compound  symmetry  system  functional  result  experiment
AlN  Fm-3m  -2% biaxial strain in the (110) plane  DFT (PBEsol)  lowest optical phonon at the zone centre (negative if imaginary) 485.3 cm⁻¹; mean electronic relative permittivity 5.052; mean lattice thermal conductivity at 300 K 106.6 W/(m K); mean lattice thermal conductivity at 300 K with a single isotope of each element 106.7 W/(m K); long-wavelength refractive index (mean over directions) 2.248  unstrained AlN (P63mc): electronic permittivity 4.6; unstrained AlN (phase not stated): thermal conductivity 180 W/(m K) (ceramic, sintered with 8% Y2O3, yttrium aluminate second phase); unstrained AlN (wurtzite, P63mc): refractive index 2.2 (300 K)
MnPtO₄  I4₁md, tetragonal  -  r2SCAN meta-GGA  lowest optical phonon at the zone centre (negative if imaginary) -91.38 cm⁻¹  -
Ba2SrO3  P-3m1  -  r2SCAN meta-GGA  lowest optical phonon at the zone centre (negative if imaginary) 57.51 cm⁻¹; mean lattice thermal conductivity at 300 K 3.013 W/(m K); lattice thermal conductivity across the c axis at 300 K 3.010 W/(m K); lattice thermal conductivity along the c axis at 300 K 3.019 W/(m K); mean lattice thermal conductivity at 300 K with a single isotope of each element 3.018 W/(m K)  -
Mn8B3C  P422  -  DFT (PBEsol)  lowest optical phonon at the zone centre (negative if imaginary) -146.3 cm⁻¹  -
AgCuCdSiTe₄  I4̄, tetragonal  -  r2SCAN meta-GGA  lowest optical phonon at the zone centre (negative if imaginary) 34.95 cm⁻¹  -
W₃As₄  I4/mmm, tetragonal  -  r2SCAN meta-GGA  lowest optical phonon at the zone centre (negative if imaginary) 32.64 cm⁻¹  -
Hf₃TaC₄  Cmmm, orthorhombic  -  MACE-MPA-0 (machine-learned potential)  lowest optical phonon at the zone centre (negative if imaginary) 108.2 cm⁻¹  -
BaCuZnGa₂  I4̄m2, tetragonal  -  PET-MAD-S 1.6 (machine-learned potential)  lowest optical phonon at the zone centre (negative if imaginary) 55.87 cm⁻¹  -